DFT results

- As12 Ga13 Pb2 Sb3 (space group Cm), far configuration: LDA (remark: doubtful: it includes the strain energy of another functional's geometry) E(pair) − E(isolated defects) 0.207 eV
- Ga1 Ir1 S2 Sn1 (space group Cm): r²SCAN (remark: signs depend on the cell's orientation) NLO coefficient d11 118 pm/V, NLO coefficient d12 76.0 pm/V, NLO coefficient d32 -63.9 pm/V, NLO coefficient d13 53.7 pm/V, NLO coefficient d31 -31.2 pm/V, NLO coefficient d33 -11.4 pm/V